DFT (r2SCAN) run on orthorhombic barium hydride finished: unit-cell volume (Z = 4) = 221.1 Å³
DFT (r2SCAN) run on As1 Ni1 Ta1 (space group P-62m) finished: unit-cell volume (9 atoms) = 126.7 Å³, volume per atom = 14.08 Å³
DFT-PBE run on As1 Ga8 P7 (space group F-43m) finished: unit-cell volume = 1354 Å³, number of atoms in the cell = 64
r2SCAN+rVV10 run on Au1 Lu1 Se2 (space group R-3m) finished: unit-cell volume (hexagonal axes) = 336.5 Å³, number of formula units Z = 3
TM run on Mo6 Ta2 Ti1 (space group P-31m) finished: unit-cell volume (9 atoms) = 144.6 Å³
DFT-PBEsol run on tin disulfide (SnS2) (space group Fd-3m) finished: unit-cell volume = 1112 Å³, number of atoms in the cell = 48
DFT-PBEsol run on Al4 As3 In1 P2 (space group R3m) finished: unit-cell volume (hexagonal axes) = 684.4 Å³, number of formula units Z = 3
r2SCAN+D3(BJ) run on InB6N7 (space group Fmm2) finished: unit-cell volume = 547.1 Å³, number of atoms in the cell = 56
DFT (r2SCAN) run on Co2 Ni1 Pt3 (space group P-3m1) finished: unit-cell volume (Z = 2) = 160.3 Å³, volume per atom = 13.36 Å³
Stillinger-Weber (force field) run on HgZn7Se7S (space group Pm) finished: unit-cell volume = 368.6 Å³, number of formula units Z = 1, volume per atom = 23.03 Å³
hybrid DFT (HSE06) run on Ge4 O32 Rh1 Sb1 Sn10 (space group Cm) finished: unit-cell volume (96 atoms) = 1077 Å³, volume per atom = 11.22 Å³
DFT (r2SCAN) run on Au2 Sc1 Si1 (space group Cmcm) finished: unit-cell volume (16 atoms) = 280.3 Å³
vdW-DF2 run on Ba1 La3 N3 O3 Sr2 (space group Cm) finished: unit-cell volume (24 atoms) = 482.2 Å³
rev-vdW-DF2 run on PbS (space group Cmcm) finished: unit-cell volume = 208.0 Å³, number of formula units Z = 4, volume per atom = 26.00 Å³
PET-OMat-S+D3(BJ) (machine-learned potential) run on La4 O12 Ti3 (space group R-3) finished: unit-cell volume (hexagonal axes, Z = 3) = 699.8 Å³
DFT (LDA) run on Ca1 O6 Ru1 Sr2 (space group Fm-3m) (remark: not the ground state; doubtful) finished: unit-cell volume = 524.9 Å³, number of formula units Z = 4, volume per atom = 13.12 Å³